* Cu3Au-type PtCu3, Ti(Pt) defect, 1 out of 8: BEEF-vdW (remark: doubtful: it includes the strain energy of another functional's geometry) ΔE_sub 0.55 eV